| Formula | Space group | Method | avg. 1NN shell distance (Pt site) [Å] |
|---|---|---|---|
| monoclinic AsPdPt2Te | P21/m | r2SCAN meta-GGA | 2.838 |